Calculations on AgCuF₆ in R-3 with r2SCAN+rVV10 yield a unit cell volume (hexagonal axes) of 277.0 Å³ and a number of formula units Z of 3. Calculations on CaNi₂AlGa in I-4m2 with MACE-MPA-0 (machine-learned potential) yield a unit cell volume (Z = 2) of 169.0 Å³. With HSEsol, we obtain for Be4Ge5Sb6Se in F-43m a unit cell volume of 1494 Å³ and a number of atoms in the cell of 64. Calculations on LiMnF3 in Pm-3m with PET-OMat-S (machine-learned potential) yield a unit cell volume of 73.17 Å³ and a number of formula units Z of 1. With DFT-PBE, we obtain for spinel tritin tetranitride a unit cell volume of 764.4 Å³ and a number of atoms in the cell of 56. With rSCAN, we obtain for ZrTiSi in Ima2 a unit cell volume (Z = 4) of 209.5 Å³. With DFT-PBEsol, we obtain for MgAg₂GeSe₄ in Ama2 a unit cell volume of 809.6 Å³ and a number of atoms in the cell of 32. With WC, we obtain for MnAgGa₂ in P4/mmm a unit cell volume of 58.45 Å³, a number of formula units Z of 1 and a volume per atom of 14.61 Å³. Calculations on GeSi5 in P3m1 with DFT-r2SCAN yield a unit cell volume (Z = 1) of 123.2 Å³. Calculations on V₂Co₁₀PdPt₃ in Pmm2 with DFT-r2SCAN yield a unit cell volume of 195.2 Å³, a number of atoms in the cell of 16 and a volume per atom of 12.20 Å³. With PBE+U, we obtain for Cs3CrGe2O7 in C2/c a unit cell volume (Z = 4) of 1111 Å³. With DFT-PBEsol, we obtain for ZrSe in Cmcm a unit cell volume of 154.2 Å³ and a number of atoms in the cell of 8.